First-principles data

As$_5$In$_6$P (#156) by SevenNet-l3i5 (machine-learned potential) -> unit cell volume (Z = 1) 349.5 Å³